Computed values

At the r2SCAN+rVV10 level, Ra3PtI4 [P63/m, no. 176] shows a unit cell volume (16 atoms) of 665.3 Å³.
According to r2SCAN+D3(BJ), LaYGaSi [F-43m] has a unit cell volume of 380.8 Å³, a number of formula units Z of 4 and a volume per atom of 23.80 Å³.
At the DFT (r2SCAN) level, Ba2NiP [Cmcm, no. 63] shows a unit cell volume (Z = 4) of 416.3 Å³.
At the MS-PBEl level, FeNiSn [F-43m, no. 216] shows a unit cell volume (12 atoms) of 196.0 Å³ and a volume per atom of 16.33 Å³.
At the DFT (PBEsol) level, spinel Sn3N4 [Fd-3m] shows a unit cell volume of 739.2 Å³ and a number of atoms in the cell of 56.
At the MACE-MPA-0 (machine-learned potential) level, Pb2FeH6 [Fm-3m, no. 225] shows a unit cell volume of 393.8 Å³ and a number of formula units Z of 4.
At the DFT (r2SCAN) level, MgBe2O3 [Pca21, no. 29] shows a unit cell volume of 193.4 Å³ and a number of formula units Z of 4.
At the MS2 level, chalcopyrite CuFeS2 shows a unit cell volume (16 atoms) of 286.9 Å³.